Calculated properties

Mg$_2$BN$_2$Br (space group No. 15) by r2SCAN+U, scaled to measurement => energy of Mn²⁺'s emission from r2SCAN+U 2.04 eV